Simulation summary

Ca3Pd2Ga9 (Immm); DFT-r2SCAN; electric field gradient (EFG) V$_{zz}$ at palladium nuclei -1.52 ×10²¹ V/m²; quadrupole asymmetry parameter for palladium 0.18; Pd NQCC (absolute value) 24.3 MHz; highest Pd NQR frequency 7.24 MHz
BrClEu (Pnma); r2SCAN+rVV10; electric field gradient (EFG) V$_{zz}$ at europium nuclei -5.58 ×10²¹ V/m²; quadrupole asymmetry parameter for europium 0.85; Eu NQCC (absolute value) 122 MHz; highest Eu NQR frequency 33.1 MHz; electric field gradient (EFG) V$_{zz}$ at bromine nuclei -5.50 ×10²¹ V/m²; quadrupole asymmetry parameter for bromine 0.03
Zr10VBi5 (I422); DFT-r2SCAN; electric field gradient (EFG) V$_{zz}$ at vanadium nuclei 4.84 ×10²¹ V/m²; quadrupole asymmetry parameter for vanadium 0.00; V NQCC (absolute value) 6.08 MHz; highest V NQR frequency 1.30 MHz
CuF$_6$FrIn (Imma); DFT-r2SCAN; electric field gradient (EFG) V$_{zz}$ at indium nuclei 7.73 ×10²¹ V/m²; quadrupole asymmetry parameter for indium 0.53; In NQCC (absolute value) 144 MHz; highest In NQR frequency 23.5 MHz